PZT 75/25 [Pm, monoclinic]; DFT (r2SCAN); Frohlich coupling strength for holes 2.34; binding energy of the hole polaron 143 meV; h⁺ polaron eff. mass 1.3 m₀; ⟨ħω_LO⟩ 59 meV
YAlS₃ [Pnma, orthorhombic]; DFT (r2SCAN); Frohlich coupling strength for holes 1.57; binding energy of the hole polaron 71 meV; h⁺ polaron eff. mass 1.1 m₀; ⟨ħω_LO⟩ 44 meV